DFT results

crystal & space group & functional & result \\
\hline
AlGa3Si2O10 & Cm & PBEsol & unit cell volume 316.5 Å³; number of formula units Z 2 \\
Os3ThB2 & P6/mmm, No. 191 & r2SCAN & cell volume (Z = 1) 82.62 Å³ \\
Au3Mg2Cu2 & I4mm & PBEsol & volume of the unit cell (Z = 2) 219.5 Å³ \\
Cs4WO5 & I4 & r2SCAN & conventional cell volume (Z = 2) 468.7 Å³ \\
TcTi2O6 & P42/mnm, No. 136 & r²SCAN+U & cell volume 192.2 Å³; number of atoms in the cell 18 \\
ReWSi2 & P-6m2, No. 187 & r2SCAN & volume of the unit cell 57.84 Å³; number of formula units Z 1; volume per atom 14.46 Å³ \\
PtTiSi & F-43m, No. 216 & r2SCAN & conventional cell volume 202.3 Å³; number of atoms in the cell 12 \\
Y5As3 & P63/mcm, No. 193 & r2SCAN & unit cell volume 383.2 Å³; number of formula units Z 2 \\
SrB4O7 (strontium tetraborate) & Pmn21, No. 31 & r²SCAN0 & cell volume V (24 atoms) 197.8 Å³ \\
Ti2PbBaO6 & Pmm2, No. 25 & PBEsol & conventional cell volume (10 atoms) 126.4 Å³ \\
Nb2HgCuS4 & R3m, No. 160 & r2SCAN & unit cell volume (hexagonal axes, 24 atoms) 465.1 Å³ \\
GeSiO4 & P2, No. 3 & SevenNet-0+D3(BJ) (machine-learned potential) & unit cell volume (18 atoms) 236.9 Å³ \\
GaV2Nb & Fm-3m, No. 225 & r2SCAN & unit cell volume 243.5 Å³; number of formula units Z 4; volume per atom 15.22 Å³ \\
Ir3MgCa2Si4 & P-4m2, No. 115 & r2SCAN & cell volume V (Z = 1) 174.1 Å³ \\
B6N5Sb & Amm2 & GFN1-xTB (tight binding) & cell volume (Z = 2) 249.5 Å³ \\
SnSb (tin antimonide) & P-3m1, No. 164 & r²SCAN+rVV10 & conventional cell volume (4 atoms) 132.8 Å³; volume per atom 33.19 Å³ \\
Y4AlGaSi4 & C2/m & PET-OMAD-S (machine-learned potential) & unit cell volume 396.3 Å³; number of atoms in the cell 20 \\
SnAg2BaS4 & I222, No. 23 & r²SCAN+D3(BJ) & volume of the unit cell 395.4 Å³; number of formula units Z 2; volume per atom 24.71 Å³ \\
AlRh2Ti & I4/mmm, No. 139 & PET-MAD-S 1.6 (machine-learned potential) & volume of the conventional unit cell (8 atoms) 112.6 Å³; volume per atom 14.07 Å³ \\
Mg2PtAg & Cmmm & TM & volume of the conventional unit cell (Z = 2) 130.3 Å³; volume per atom 16.29 Å³ \\
AlBAsSb & R3m & PBE & volume of the conventional unit cell (hexagonal axes) 254.2 Å³; number of formula units Z 3 \\
GaW4Te8 & F-43m, No. 216 & PET-MAD-S 1.6 (machine-learned potential) & unit-cell volume (52 atoms) 1307 Å³ \\
Au4Si & I4/m, No. 87 & PBEsol & unit cell volume 166.8 Å³; number of atoms in the cell 10; volume per atom 16.68 Å³ \\
BeZnTe2 & P3m1 & AM05 & unit cell volume (4 atoms) 100.7 Å³ \\